NaNbS$_6$ in Cc by r2SCAN+rVV10 → total spin moment 0.00 μB/formula unit
IrCo in P$\bar{3}$m1 by r2SCAN (remark: other calculations of this phase find no net moment) → total spin moment 2.01 μB/formula unit
Zr$_3$NiAl$_3$Si$_2$ in P$\bar{6}$2m by r2SCAN → total spin moment 0.00 μB/formula unit
Zr$_2$ZnSb$_3$ in P$\bar{4}$m2 by r2SCAN+rVV10 → total spin moment 0.00 μB/formula unit
CaCu3HfTc3O12 in P1 by r2SCAN+U → total spin moment 0.00 μB/formula unit
LaBiO$_4$ in P2$_1$/c by r2SCAN+rVV10 → total spin moment 0.00 μB/formula unit
Ge$_2$VSbTe$_5$ in P3m1 by revPBE (remark: another spin order may be lower) → total spin moment 2.08 μB/formula unit
NaCeP$_2$Se$_6$ in P2$_1$/c by LDA → total spin moment 1.0 μB/formula unit
V2Sn3Se10 in P-3m1 by PBEsol+SOC (remark: another spin order may be lower) → total spin moment 2.22 μB/formula unit
Tl$_2$SrSb$_4$Si$_4$O$_{20}$ in P$\bar{3}$1m by r2SCAN+rVV10 → total spin moment 0.00 μB/formula unit
La$_2$MnNiO$_6$ in Fm$\bar{3}$m by revPBE → total spin moment 4.99 μB/formula unit
CdGa$_{18}$P$_{18}$S in P1 by r2SCANh → total spin moment 0.00 μB/formula unit
UGeS in P4/nmm by rVV10 (remark: other calculations of this phase find no net moment) → total spin moment 2.19 μB/formula unit
TaNiB in Cmcm by r2SCAN → total spin moment 0.00 μB/formula unit
CaPtSb in Pnma by r2SCAN+rVV10 → total spin moment 0.00 μB/formula unit
In4Te3SeCl4 in Pm by r2SCAN+rVV10 → total spin moment 0.00 μB/formula unit
Zr6FeCo5 in Cmmm by PBEsol → total spin moment 4.00 μB/formula unit
BaFe$_2$Se$_3$ in Pnma by r2SCAN+rVV10 (remark: in its own antiferromagnetic order) → total spin moment 0.00 μB/formula unit
GdRh2 in Fd-3m by LAK → total spin moment 6.97 μB/formula unit
CrGaF$_6$ in P$\bar{3}$ by PBEsol (remark: another spin order may be lower) → total spin moment 3.00 μB/formula unit
TiCr$_2$AlC$_2$ in P6$_3$/mmc by optB88-vdW (remark: other calculations of this phase find no net moment) → total spin moment 1.31 μB/formula unit
Mn$_2$CoZn in F$\bar{4}$3m by OFR2 (remark: another spin order may be lower) → total spin moment 6.96 μB/formula unit
Ca$_5$Al$_2$Sb$_6$ in Pbam by r2SCAN+rVV10 → total spin moment 0.00 μB/formula unit
CoRuCl$_6$ in R$\bar{3}$ by r2SCAN+U → total spin moment 0.00 μB/formula unit